Compound, Space group, Theory, Result
rubidium zirconium vanadium fluoride (RbZrVF7), "Cmcm, No. 63", r²SCAN+U, unit cell volume 607.2 Å³; number of formula units Z 4
Mg5ZnBi3Sb, P3m1, HSE06+D3, unit cell volume 250.0 Å³; number of formula units Z 1
magnesium zirconium titanium carbide (MgZrTi2C), "P4/mmm, No. 123", r2SCAN, unit cell volume 83.55 Å³; number of atoms in the cell 5; volume per atom 16.71 Å³
lithium barium phosphide (LiBaP), "P-6m2, No. 187", r²SCAN+rVV10, unit cell volume 75.36 Å³; number of atoms in the cell 3
scandium aluminum nitride (Sc5AlN6), "C2/m, No. 12", r2SCAN, unit cell volume 261.6 Å³; number of atoms in the cell 24
Sc3P, Pnma, r2SCAN, unit cell volume 330.2 Å³; number of atoms in the cell 16
Co2Pd intermetallic, "P-3m1, No. 164", PBEsol, unit cell volume (Z = 1) 35.98 Å³
Na2TiF6 (sodium hexafluorotitanate), "P321, No. 150", HSE06, unit cell volume (27 atoms) 382.6 Å³
HoCuIn intermetallic, "P-62m, No. 189", r2SCAN, unit cell volume (9 atoms) 184.3 Å³
Ti2Mg3Al3 intermetallic, "Pmmm, No. 47", PBEsol, unit cell volume (Z = 1) 138.5 Å³
calcium aluminum arsenide (Ca4AlAs), "P4/mmm, No. 123", PET-OMat-S (machine-learned potential), unit cell volume (Z = 1) 194.6 Å³
RuCuAl4 intermetallic, "P4/mmm, No. 123", MACE-MPA-0 (machine-learned potential), unit cell volume 99.59 Å³; number of formula units Z 1
niobium gallium nitride (Nb2GaN), "P6_3/mmc, No. 194", r2SCAN, unit cell volume 111.9 Å³; number of atoms in the cell 8
titanium platinum silicide (TiPtSi), "Pnma, No. 62", r2SCAN, unit cell volume (12 atoms) 177.0 Å³
Zr6PtPd, I4/mmm, r2SCAN, unit cell volume (16 atoms) 330.7 Å³; volume per atom 20.67 Å³
Nb4CrOsB4, P4/m, rev-vdW-DF2, unit cell volume (Z = 1) 116.2 Å³; volume per atom 11.62 Å³
lanthanum scandium silicide (LaSc2Si3), "P4/mmm, No. 123", LDA, unit cell volume 114.0 Å³; number of formula units Z 1
alpha-PbO2-type titanium dioxide, -, Buckingham (force field), unit cell volume (Z = 4) 120.1 Å³
Cd4SeSPo2, C2, r2SCAN, unit cell volume (16 atoms) 515.9 Å³; volume per atom 32.24 Å³
cadmium mercury sulfide (Cd5HgS6), "Cm, No. 8", PET-MAD-S 1.6+D3(BJ) (machine-learned potential), unit cell volume (Z = 2) 602.8 Å³
manganese beryllium zinc oxide (MnBeZn2O4), "I-42m, No. 121", PET-OMat-S (machine-learned potential), unit cell volume 177.2 Å³; number of atoms in the cell 16
Pb3(PF6)F5, "P1, No. 1", r²SCAN+rVV10, unit cell volume (Z = 1) 209.4 Å³
tin zinc selenide (SnZnSe2), "P-6m2, No. 187", rev-vdW-DF2, unit cell volume 250.9 Å³; number of atoms in the cell 8
GeSi2, C2/m, PET-OMAD-S (machine-learned potential), unit cell volume (Z = 4) 249.7 Å³; volume per atom 20.80 Å³
LiAlSe2 (lithium aluminum selenide), "P-3m1, No. 164", SCAN+rVV10, unit cell volume 73.45 Å³; number of atoms in the cell 4; volume per atom 18.36 Å³
InSbSeTe2, "R3m, No. 160", PBE+D3(BJ), "unit cell volume (hexagonal axes, 15 atoms) 435.6 Å³"
tantalum molybdenum nitride (Ta7MoN8), "Imm2, No. 44", r2SCAN, unit cell volume 341.8 Å³; number of atoms in the cell 32
beryllium tantalum telluride (BeTa4Te4), "Pbam, No. 55", rev-vdW-DF2, unit cell volume (Z = 4) 906.5 Å³
rhodium iridium boride (RhIr2B2), "P2_1/m, No. 11", r2SCAN, unit cell volume 114.1 Å³; number of atoms in the cell 10
TiCoAl2 intermetallic, "P4/mmm, No. 123", r2SCAN, unit cell volume 54.42 Å³; number of atoms in the cell 4
KPu2Cl6, P-31m, r²SCAN+U, unit cell volume 305.1 Å³; number of formula units Z 1
strontium zirconium oxide (Sr4Zr3O10), "Pbca, No. 61", HSE06, unit cell volume (68 atoms) 981.2 Å³; volume per atom 14.43 Å³